Simulation summary

## ZnVO3 (zinc vanadium oxide) (space group #62)
DFT-PBEsol results
unit-cell volume: 188.6 Å³
number of formula units Z: 4